First-principles data

formula & space group & theory & result \\
\hline
orthorhombic Nb4PtC2 & Cmcm & DFT-r2SCAN & field gradient Vzz (C) -0.25 ×10²¹ V/m² \\
hexagonal Y3Mg3PdAu2 & P-62m & DFT-r2SCAN & field gradient Vzz (Pd) 1.21 ×10²¹ V/m²; field gradient's asymmetry (Pd) 0.00; quadrupole coupling size (Pd) 19.3 MHz; highest NQR line (Pd) 5.80 MHz \\
monoclinic RDP & P21/m & DFT-r2SCAN & field gradient Vzz (Rb) 1.18 ×10²¹ V/m²; field gradient's asymmetry (Rb) 0.79; quadrupole coupling size (Rb) 3.81 MHz; highest NQR line (Rb) 2.10 MHz; field gradient Vzz (P) -2.32 ×10²¹ V/m²; field gradient's asymmetry (P) 0.94 \\
monoclinic SrCa2LaSe4 & P2/m & r2SCAN+rVV10 & field gradient Vzz (Sr) -0.63 ×10²¹ V/m²; field gradient's asymmetry (Sr) 0.07; quadrupole coupling size (Sr) 4.67 MHz; highest NQR line (Sr) 0.778 MHz; field gradient Vzz (La) -1.32 ×10²¹ V/m²; field gradient's asymmetry (La) 0.29 \\